Simulation summary

We ran HSE03 on P replacing S (P(S)) (site 1 of 3) in WSn3S5Se3 (Cm) (1 in every 10 substituted) and found that its density of states within about 0.4 eV of the Fermi energy is 0.268 states/eV per atom.

When C4H4P8 (P2_1/c) is calculated with rVV10, the density of states within about 0.4 eV of the Fermi energy is 0.185 states/eV per atom.